Calculated properties

Within r2SCAN, Cd2Si2As3P (C2) is found to have an energy spacing of the two uppermost valence bands of 0.23 eV.
Within r²SCAN+rVV10, Ba2MgSb2 (Ibam) is found to have an energy spacing of the two uppermost valence bands of 0.02 eV.
Within r2SCAN, β-quartz GeO2 (P6222) is found to have an energy spacing of the two uppermost valence bands of 0.00 eV.
Within r2SCAN, Na4CdZnSi4O12 (C2) is found to have an energy spacing of the two uppermost valence bands of 0.00 eV.
lithium borohydride monoammoniate (Pnma) was studied in r²SCAN+rVV10, where its energy spacing of the two uppermost valence bands equals 0.00 eV.
α-strontium cyanamide was studied in r2SCAN, where its energy spacing of the two uppermost valence bands equals 0.00 eV.
Within r2SCAN, Sr2BiVO6 (Cmc21) is found to have an energy spacing of the two uppermost valence bands of 0.50 eV.
Cs2PbBrCl3 (I4mm) was studied in r²SCAN+rVV10, where its energy spacing of the two uppermost valence bands equals 1.35 eV.